Formula; Space group; Functional; Result
TiLiON; Imma; r2SCAN meta-GGA; "unit cell volume 146.7 Å³; number of atoms in the cell 16; volume per atom 9.170 Å³"
Na2Zn3Se4O12; C2/c; DFT (PBE); unit cell volume (84 atoms) 1288 Å³
AlNb3C2; P63/mmc; r2SCAN meta-GGA; unit cell volume (12 atoms) 161.2 Å³
monoclinic Al2SrO4; -; PBE0; unit cell volume (Z = 4) 384.7 Å³
GdLi3N2; Ia-3; r²SCAN+rVV10; "unit cell volume (Z = 16) 1152 Å³; volume per atom 12.00 Å³"
As2Se3; P-1; r²SCAN+D4; "unit cell volume 563.2 Å³; number of atoms in the cell 20"
Sn3Ta3Ti9C8As3; Pm; DFT (PBEsol); "unit cell volume 357.2 Å³; number of atoms in the cell 26"
Fe4Pt3Ag2; C2/m; SevenNet-0 (machine-learned potential); "unit cell volume (18 atoms) 262.9 Å³; volume per atom 14.61 Å³"